Calculated properties

At the r2SCAN with HSE06 band edges level, carbon at the oxygen position in MgSe2O5 (magnesium diselenite) (space group Pbcn) (4c site (0, 0.43, 0.25)) (remark: further charges may be stable) shows a zero phonon line (hole capture at charge 0) of 2.27 eV, a relaxation energy (hole capture at charge 0) of 2.08 eV, a mean phonon energy (hole capture at charge 0) of 21 meV and a classical barrier to nonradiative capture (hole capture at charge 0) of 0.00 eV.
At the DD-RSH-CAM level, silicon on the carbon site in 4H-carborundum (space group P63mc) (2a position with (x, y, z) = (0, 0, 0.19)) (remark: further charges may be stable) shows a zero phonon line (electron capture at charge +1) of 2.87 eV, a relaxation energy (electron capture at charge +1) of 0.37 eV, a mean phonon energy (electron capture at charge +1) of 87 meV, a lower bound on the Huang Rhys factor (electron capture at charge +1) of 4.2, a classical barrier to nonradiative capture (electron capture at charge +1) of 4.29 eV and an emission peak if radiative (electron capture at charge +1) of 2.50 eV.
At the r2SCAN with HSE06 band edges level, nickel at the tin position in ordered ZnSnAs0.5P1.5 (space group C2) (remark: further charges may be stable) shows a zero phonon line (hole capture at charge -2) of 0.98 eV, a relaxation energy (hole capture at charge -2) of 0.14 eV, a mean phonon energy (hole capture at charge -2) of 24 meV, a lower bound on the Huang Rhys factor (hole capture at charge -2) of 5.9, a classical barrier to nonradiative capture (hole capture at charge -2) of 1.21 eV and an emission peak if radiative (hole capture at charge -2) of 0.83 eV.
According to r2SCAN with HSE06 band edges, Er on Cd's site in Cu2CdGeTe2S2 (space group C2) (remark: further charges may be stable) has a zero phonon line (hole capture at charge -1) of 0.86 eV, a relaxation energy (hole capture at charge -1) of 0.21 eV, a mean phonon energy (hole capture at charge -1) of 18 meV, a lower bound on the Huang Rhys factor (hole capture at charge -1) of 11.9, a classical barrier to nonradiative capture (hole capture at charge -1) of 0.50 eV and an emission peak if radiative (hole capture at charge -1) of 0.65 eV.
According to r2SCAN with HSE06 band edges, lanthanum at the calcium position in double perovskite tricalcium tungstate (4e site (0.23, 0.06, 0.74)) (remark: further charges may be stable) has a zero phonon line (hole capture at charge 0) of 3.94 eV, a relaxation energy (hole capture at charge 0) of 0.88 eV, a mean phonon energy (hole capture at charge 0) of 80 meV, a lower bound on the Huang Rhys factor (hole capture at charge 0) of 11.0, a classical barrier to nonradiative capture (hole capture at charge 0) of 2.64 eV and an emission peak if radiative (hole capture at charge 0) of 3.06 eV.
According to r2SCAN with HSE06 band edges, yttrium on the niobium site in tetragonal yttrium orthoniobate (space group I41/a) (remark: further charges may be stable) has a zero phonon line (electron capture at charge -1) of 4.28 eV, a relaxation energy (electron capture at charge -1) of 1.46 eV, a mean phonon energy (electron capture at charge -1) of 56 meV, a lower bound on the Huang Rhys factor (electron capture at charge -1) of 26.0, a classical barrier to nonradiative capture (electron capture at charge -1) of 1.36 eV and an emission peak if radiative (electron capture at charge -1) of 2.82 eV.
According to r2SCAN+rVV10 with HSE06 band edges, antimony at the tellurium position in chalcopyrite silver aluminum ditelluride has a zero phonon line (electron capture at charge 0) of 1.38 eV, a relaxation energy (electron capture at charge 0) of 0.13 eV, an emission peak if radiative (electron capture at charge 0) of 1.25 eV and an emission width at 300 K (electron capture at charge 0) of 0.19 eV.
According to r2SCAN with HSE06 band edges, phosphorus at the oxygen position in ferroelectric orthorhombic hafnium(IV) oxide (4a position with (x, y, z) = (0.13, 0.43, 0.36)) (remark: further charges may be stable) has a zero phonon line (hole capture at charge -1) of 3.26 eV, a mean phonon energy (hole capture at charge -1) of 56 meV and an emission peak if radiative (hole capture at charge -1) of 2.33 eV.